Simulation summary

WAl5 intermetallic in R32, no. 155, +3.6% axial strain in the [1-100] direction | HSE06 | lowest optical phonon frequency at Γ (imaginary shown as negative): 143.4 cm^-1